1. HfZr$_{2}$CN$_{2}$ in No. 139: MACE-MPA-0 (machine-learned potential) volume per atom 12.3 Å³ per atom